Calculated properties

RbPbIBr2 (P4/mbm) by r2SCAN+rVV10 => minimum Pb–Br interatomic distance 2.98 angstrom, minimum Pb–I interatomic distance 3.16 angstrom, minimum Rb–Br interatomic distance 3.68 angstrom